Task: estimate the LDA result for Fe4STe3 in Amm2, orthorhombic.
Answer: cell volume (16 atoms) 310.0 Å³

Task: estimate the HSE06 result for Cu2CdSiS2Se2 in Fmm2, orthorhombic.
Answer: cell volume 671.7 Å³ and number of formula units Z 4

Task: estimate the HSE06 result for Ba2MgSe2F2 in P-4m2, tetragonal.
Answer: cell volume 172.3 Å³ and number of formula units Z 1

Task: estimate the PBEsol result for Zr2N in P-31m.
Answer: cell volume 140.0 Å³ and number of formula units Z 3

Task: estimate the r2SCAN result for TaRuAs in P-6m2, hexagonal.
Answer: cell volume 45.66 Å³ and number of formula units Z 1

Task: estimate the MACE-MPA-0 (machine-learned potential) result for V3IrRh in Cmmm.
Answer: cell volume (20 atoms) 272.5 Å³ and volume per atom 13.63 Å³

Task: estimate the revPBE result for Zr2Nb2MoC5 in R-3m, rhombohedral.
Answer: cell volume (hexagonal axes) 356.4 Å³ and number of formula units Z 3

Q: What does MACE-MPA-0 (machine-learned potential) give for Ru4GeSi3 in R3?
A: The cell volume (hexagonal axes, 24 atoms) is 325.4 Å³.

Task: estimate the PBEsol result for alpha-quartz GeO2.
Answer: cell volume (9 atoms) 122.6 Å³

Q: What does PBEsol give for ZrSiO4 in Cmmm?
A: The cell volume is 123.5 Å³ and the number of atoms in the cell is 12.

Task: estimate the r2SCAN result for Nd5Pm3N8 in R-3m.
Answer: cell volume (hexagonal axes) 812.6 Å³, number of formula units Z 3 and volume per atom 16.93 Å³

Task: estimate the SCAN+rVV10 result for gamma-TiAl in P4/mmm.
Answer: cell volume (Z = 1) 31.94 Å³ and volume per atom 15.97 Å³

Task: estimate the PBEsol result for Pb3ZrTi2O9 in Pmm2, orthorhombic.
Answer: cell volume 199.7 Å³, number of atoms in the cell 15 and volume per atom 13.31 Å³

Q: What does OFR2 give for ZrPd5As in P4/mmm, tetragonal?
A: The cell volume is 112.8 Å³, the number of atoms in the cell is 7 and the volume per atom is 16.12 Å³.

Q: What does BEEF-vdW give for W5Ge in Cmmm, orthorhombic?
A: The cell volume is 191.1 Å³ and the number of atoms in the cell is 12.

Task: estimate the r2SCAN result for La3Cu4Ga4 in Immm, orthorhombic.
Answer: cell volume (Z = 2) 453.2 Å³ and volume per atom 20.60 Å³

Task: estimate the PET-MAD-S 1.6 (machine-learned potential) result for Ti4C3Si MAX phase.
Answer: cell volume (16 atoms) 186.2 Å³ and volume per atom 11.63 Å³

Q: What does optB88-vdW give for HfZrS4 in P2/m, monoclinic?
A: The cell volume is 135.6 Å³ and the number of formula units Z is 1.

Q: What does r2SCAN give for Rb2Pu3RuO12 in P2, monoclinic?
A: The cell volume is 631.1 Å³ and the number of formula units Z is 2.

Task: estimate the r2SCAN result for Mn2Al in I4/mcm, tetragonal (remark: not the ground state; doubtful).
Answer: cell volume 146.5 Å³, number of formula units Z 4 and volume per atom 12.21 Å³

Q: What does r2SCAN give for Ge11C in C2, monoclinic?
A: The cell volume (Z = 2) is 461.1 Å³.

Task: estimate the PBEsol result for CsCl-type MgLu.
Answer: cell volume (2 atoms) 50.10 Å³ and volume per atom 25.05 Å³

Q: What does PET-OMat-S (machine-learned potential) give for VSnO4 in Pnc2, orthorhombic?
A: The cell volume (12 atoms) is 136.0 Å³ and the volume per atom is 11.33 Å³.

Task: estimate the r2SCAN+rVV10 result for Sr2CaPt in Cmcm, orthorhombic.
Answer: cell volume (Z = 4) 562.4 Å³ and volume per atom 35.15 Å³